HSEsol gives Rb2LuScCl6 (P-3m1) a magnetic moment of 0.00 μB per formula unit.
r2SCAN+rVV10 gives Sc5Co4Ag (P4/mmm) a total spin moment of 0.00 μB/formula unit.
r2SCAN+rVV10 gives Tl3La2PuTe6 (C2/m) a total magnetic moment per formula unit of 0.00 μB.
r²SCAN predicts that Ce3ThPu2P6 (C2/m) has a M_tot per f.u. of 0.00 Bohr magnetons.